DFT results

- CrB-type VB: HSE06 + spin-orbit coupling S$_{undoped}$(300 K) -18 μV/K, S$_{undoped}$(600 K) -31 μV/K, S$_{undoped}$(900 K) -40 μV/K
- BiSe$_2$ (space group #12): HSE06 + spin-orbit coupling S$_{undoped}$(600 K) -275 μV/K, S$_{undoped}$(900 K) -168 μV/K
- AgZnGaTe$_3$ (space group #8): HSE06 + spin-orbit coupling Seebeck coefficient along the most conductive principal axis at 600 K without doping -138 μV/K, Seebeck coefficient along the most conductive principal axis at 900 K without doping -121 μV/K, Seebeck coefficient S of the undoped material at 600 K along the axis of second-highest conductivity -470 μV/K, Seebeck coefficient S of the undoped material at 900 K along the axis of second-highest conductivity -305 μV/K, intrinsic thermopower along the third most conductive direction at 600 K -722 μV/K, intrinsic thermopower along the third most conductive direction at 900 K -511 μV/K
- K$_5$CuSb$_2$ (space group #166): HSE06 + spin-orbit coupling S$_{undoped}$(900 K) -696 μV/K
- CuInS2 (space group Pna21): r2SCAN + spin-orbit coupling (remark: The undoped crystal's own electrons and holes change the coefficient by 10 μV/K or more up to 10¹⁹ per cm³ at 600 K and up to 10²⁰ at 900 K, and the second set's often at heavier doping and lower temperature too. Those values, of which some even have their sign reversed, hang on the gap, and on giving electrons and holes the same relaxation time. r2SCAN usually makes a gap too narrow. HSE06 gives these bands a gap of 1.21 eV) S$_{undoped}$(300 K) -559 μV/K, S$_{undoped}$(600 K) -270 μV/K, S$_{undoped}$(900 K) -185 μV/K
- beta-SnSe (space group Cmcm): r2SCAN + spin-orbit coupling (remark: The undoped crystal's own electrons and holes change the coefficient by 10 μV/K or more up to 10¹⁸ per cm³ at 600 K and up to 10¹⁹ at 900 K, and the second set's often at heavier doping and lower temperature too. Those values hang on the gap, and on giving electrons and holes the same relaxation time. r2SCAN usually makes a gap too narrow. HSE06 gives these bands a gap of 0.45 eV) S$_{undoped}$(300 K) 126 μV/K, S$_{undoped}$(600 K) 70 μV/K, S$_{undoped}$(900 K) 38 μV/K
- Na$_2$ZrSe$_3$ (space group #12): r2SCAN + spin-orbit coupling Seebeck coefficient along the most conductive principal axis at 900 K without doping 228 μV/K, Seebeck coefficient S of the undoped material at 900 K along the axis of second-highest conductivity 296 μV/K, intrinsic thermopower along the third most conductive direction at 900 K -128 μV/K
- Ti2GeO6 (space group P42/mnm): r2SCAN + spin-orbit coupling S$_{undoped}$(900 K) -134 μV/K
- Rh$_6$Sn$_5$B$_2$ (space group #189): r2SCAN + spin-orbit coupling (remark: The undoped crystal's own electrons and holes change the coefficient by 10 μV/K or more up to 10²¹ per cm³ at 300 K, up to 10²¹ at 600 K and up to 10²¹ at 900 K, and the second set's often at heavier doping and lower temperature too. Those values hang on the overlap, and on giving electrons and holes the same relaxation time. r2SCAN can close a real gap. HSE06 gives these bands no gap) S$_{undoped}$(300 K) 3 μV/K, S$_{undoped}$(600 K) 3 μV/K, S$_{undoped}$(900 K) 1 μV/K
- half-Heusler HfIrSb: r2SCAN + spin-orbit coupling S$_{undoped}$(600 K) -296 μV/K, S$_{undoped}$(900 K) -122 μV/K
- Cu2MgGeTe4 (space group I-42m): HSE06 + spin-orbit coupling Seebeck coefficient S$_a$ of the undoped material at 600 K -119 μV/K, Seebeck coefficient S$_a$ of the undoped material at 900 K -54 μV/K, Seebeck coefficient along c at zero doping and T = 600 K 65 μV/K, Seebeck coefficient along c at zero doping and T = 900 K 131 μV/K
- BaIrP (space group P213): r2SCAN + spin-orbit coupling (remark: The undoped crystal's own electrons and holes change the coefficient by 10 μV/K or more up to 10²¹ per cm³ at 300 K, up to 10²¹ at 600 K and up to 10²¹ at 900 K, and the second set's often at heavier doping and lower temperature too. Those values, of which some even have their sign reversed, hang on the overlap, and on giving electrons and holes the same relaxation time. r2SCAN can close a real gap. HSE06 gives these bands no gap) S$_{undoped}$(300 K) -1 μV/K, S$_{undoped}$(600 K) 1 μV/K, S$_{undoped}$(900 K) 3 μV/K
- Hg3AsS4Cl (space group P63mc): r2SCAN + spin-orbit coupling S$_{undoped}$(900 K) -659 μV/K
- YTe$_2$ (space group #129): r2SCAN + spin-orbit coupling (remark: The undoped crystal's own electrons and holes change the coefficient by 10 μV/K or more up to 10²⁰ per cm³ at 300 K, up to 10²¹ at 600 K and up to 10²¹ at 900 K, and the second set's often at heavier doping and lower temperature too. Those values hang on the overlap, and on giving electrons and holes the same relaxation time. r2SCAN can close a real gap) S$_{undoped}$(300 K) 1 μV/K, S$_{undoped}$(900 K) 2 μV/K
- Ag3SbSe2S2 (space group C2): r2SCAN + spin-orbit coupling (remark: The undoped crystal's own electrons and holes change the coefficient by 10 μV/K or more up to 10¹⁸ per cm³ at 600 K and up to 10¹⁹ at 900 K, and the second set's often at heavier doping and lower temperature too. Those values, of which some even have their sign reversed, hang on the gap, and on giving electrons and holes the same relaxation time. r2SCAN usually makes a gap too narrow. HSE06 gives these bands a gap of 1.07 eV) intrinsic thermopower along the third most conductive direction at room temperature -800 μV/K, intrinsic thermopower along the third most conductive direction at 600 K -411 μV/K, intrinsic thermopower along the third most conductive direction at 900 K -282 μV/K
- gamma-MnP$_4$: HSE06 + spin-orbit coupling S$_{undoped}$(900 K) 140 μV/K
- black As: HSE06 + spin-orbit coupling Seebeck coefficient along c at zero doping and T = 300 K 15 μV/K, Seebeck coefficient along c at zero doping and T = 600 K 34 μV/K, Seebeck coefficient along c at zero doping and T = 900 K 32 μV/K
- Na$_2$MgPb (space group #194): HSE06 + spin-orbit coupling Seebeck coefficient S$_a$ of the undoped material at room temperature 11 μV/K, Seebeck coefficient S$_a$ of the undoped material at 600 K 10 μV/K, Seebeck coefficient S$_a$ of the undoped material at 900 K -1 μV/K, Seebeck coefficient along c at zero doping and T = 300 K -64 μV/K, Seebeck coefficient along c at zero doping and T = 600 K -129 μV/K, Seebeck coefficient along c at zero doping and T = 900 K -177 μV/K
- CaCuScSe3 (space group P21/m): r2SCAN + spin-orbit coupling (remark: The undoped crystal's own electrons and holes change the coefficient by 10 μV/K or more up to 10¹⁸ per cm³ at 600 K and up to 10¹⁹ at 900 K, and the second set's often at heavier doping and lower temperature too. Those values, of which some even have their sign reversed, hang on the gap, and on giving electrons and holes the same relaxation time. r2SCAN usually makes a gap too narrow. HSE06 gives these bands a gap of 1.21 eV) S$_{undoped}$(300 K) -196 μV/K, S$_{undoped}$(600 K) -129 μV/K, S$_{undoped}$(900 K) -102 μV/K
- Cu2MgSn3S8 (space group R-3m): r2SCAN + spin-orbit coupling (remark: The undoped crystal's own electrons and holes change the coefficient by 10 μV/K or more up to 10¹⁸ per cm³ at 600 K and up to 10¹⁹ at 900 K, and the second set's often at heavier doping and lower temperature too. Those values, of which some even have their sign reversed, hang on the gap, and on giving electrons and holes the same relaxation time. r2SCAN usually makes a gap too narrow. HSE06 gives these bands a gap of 1.40 eV) S$_{undoped}$(600 K) -332 μV/K, S$_{undoped}$(900 K) -276 μV/K
- ordered Hg$_{0.5}$Cd$_{0.5}$Te (space group #160): r2SCAN + spin-orbit coupling (remark: The undoped crystal's own electrons and holes change the coefficient by 10 μV/K or more up to 10¹⁹ per cm³ at 300 K, up to 10¹⁹ at 600 K and up to 10²⁰ at 900 K, and the second set's often at heavier doping and lower temperature too. Those values, of which some even have their sign reversed, hang on the gap, and on giving electrons and holes the same relaxation time. r2SCAN can close a real gap. HSE06 gives these bands a gap of 0.32 eV) S$_{undoped}$(300 K) -69 μV/K, S$_{undoped}$(600 K) -67 μV/K, S$_{undoped}$(900 K) -64 μV/K
- Ag2CdGeTe4 (space group I-4): HSE06 + spin-orbit coupling Seebeck coefficient S$_a$ of the undoped material at 600 K -308 μV/K, Seebeck coefficient S$_a$ of the undoped material at 900 K -166 μV/K, Seebeck coefficient along c at zero doping and T = 600 K -255 μV/K, Seebeck coefficient along c at zero doping and T = 900 K -66 μV/K
- YScO$_2$Te (space group #11): r2SCAN + spin-orbit coupling S$_{undoped}$(900 K) 216 μV/K
- YPtGe$_2$ (space group #71): r2SCAN + spin-orbit coupling (remark: The undoped crystal's own electrons and holes change the coefficient by 10 μV/K or more up to 10²¹ per cm³ at 300 K, up to 10²¹ at 600 K and up to 10²¹ at 900 K, and the second set's often at heavier doping and lower temperature too. Those values hang on the overlap, and on giving electrons and holes the same relaxation time. HSE06 gives these bands no gap) S$_{undoped}$(300 K) 3 μV/K, S$_{undoped}$(600 K) 5 μV/K, S$_{undoped}$(900 K) 8 μV/K
- Zn2Sn2As3P (space group C2): r2SCAN + spin-orbit coupling (remark: The undoped crystal's own electrons and holes change the coefficient by 10 μV/K or more up to 10¹⁸ per cm³ at 600 K and up to 10¹⁹ at 900 K, and the second set's often at heavier doping and lower temperature too. Those values hang on the gap, and on giving electrons and holes the same relaxation time. r2SCAN usually makes a gap too narrow. HSE06 gives these bands a gap of 0.95 eV) intrinsic thermopower along the third most conductive direction at room temperature -761 μV/K, intrinsic thermopower along the third most conductive direction at 600 K -355 μV/K, intrinsic thermopower along the third most conductive direction at 900 K -232 μV/K
- hexagonal antiperovskite Ba$_3$SbN (space group #194): r2SCAN + spin-orbit coupling (remark: The undoped crystal's own electrons and holes change the coefficient by 10 μV/K or more up to 10¹⁸ per cm³ at 900 K, and the second set's often at heavier doping and lower temperature too. Those values hang on the gap, and on giving electrons and holes the same relaxation time. r2SCAN usually makes a gap too narrow. HSE06 gives these bands a gap of 1.30 eV) Seebeck coefficient S$_a$ of the undoped material at 600 K -175 μV/K, Seebeck coefficient S$_a$ of the undoped material at 900 K -141 μV/K, Seebeck coefficient along c at zero doping and T = 600 K 611 μV/K, Seebeck coefficient along c at zero doping and T = 900 K 318 μV/K
- K2AuP (space group Cmcm): HSE06 + spin-orbit coupling Seebeck coefficient S$_a$ of the undoped material at 900 K -757 μV/K, Seebeck coefficient along b at zero doping and T = 900 K -393 μV/K, Seebeck coefficient along c at zero doping and T = 900 K -721 μV/K
- InF2 (space group C2/c): r2SCAN + spin-orbit coupling S$_{undoped}$(900 K) -329 μV/K
- BaP$_3$ (space group #12): r2SCAN + spin-orbit coupling (remark: The undoped crystal's own electrons and holes change the coefficient by 10 μV/K or more up to 10¹⁸ per cm³ at 600 K and up to 10¹⁹ at 900 K, and the second set's often at heavier doping and lower temperature too. Those values, of which some even have their sign reversed, hang on the gap, and on giving electrons and holes the same relaxation time. r2SCAN usually makes a gap too narrow. HSE06 gives these bands a gap of 1.16 eV) S$_{undoped}$(600 K) -310 μV/K, S$_{undoped}$(900 K) -256 μV/K
- CaBi$_2$ (space group #63): r2SCAN + spin-orbit coupling (remark: The undoped crystal's own electrons and holes change the coefficient by 10 μV/K or more up to 10²¹ per cm³ at 300 K, up to 10²¹ at 600 K and up to 10²¹ at 900 K, and the second set's often at heavier doping and lower temperature too. Those values, of which some even have their sign reversed, hang on the overlap, and on giving electrons and holes the same relaxation time. r2SCAN can close a real gap) Seebeck coefficient S$_a$ of the undoped material at room temperature -20 μV/K, Seebeck coefficient S$_a$ of the undoped material at 600 K -32 μV/K, Seebeck coefficient S$_a$ of the undoped material at 900 K -39 μV/K, Seebeck coefficient along b at zero doping and T = 600 K 15 μV/K, Seebeck coefficient along b at zero doping and T = 900 K 17 μV/K
- La$_2$BiInO$_7$ (space group #74): r2SCAN + spin-orbit coupling Seebeck coefficient S$_a$ of the undoped material at 900 K -266 μV/K, Seebeck coefficient along b at zero doping and T = 900 K -649 μV/K, Seebeck coefficient along c at zero doping and T = 900 K -673 μV/K
- Pt9Cu3B5 (space group P-62m): HSE06 + spin-orbit coupling Seebeck coefficient S$_a$ of the undoped material at room temperature -3 μV/K, Seebeck coefficient S$_a$ of the undoped material at 600 K -11 μV/K, Seebeck coefficient S$_a$ of the undoped material at 900 K -17 μV/K, Seebeck coefficient along c at zero doping and T = 300 K -15 μV/K, Seebeck coefficient along c at zero doping and T = 600 K -22 μV/K, Seebeck coefficient along c at zero doping and T = 900 K -24 μV/K